GGA-PBEsol gives ScVAl2 [Pmmm, No. 47] a volume of the conventional unit cell (Z = 1) of 64.59 Å³.

r²SCANh gives Mn2TlAsTe [I4mm, No. 107] a volume of the conventional unit cell (10 atoms) of 270.4 Å³.

MACE-MPA-0 (machine-learned potential) gives Sc6CuTeSe [P-6, No. 174] a volume of the conventional unit cell (Z = 1) of 188.8 Å³.

PET-MAD-S 1.6 (machine-learned potential) predicts that MnP-type ZrTe has a volume of the conventional unit cell of 198.8 Å³, a number of atoms in the cell of 8 and a volume per atom of 24.85 Å³.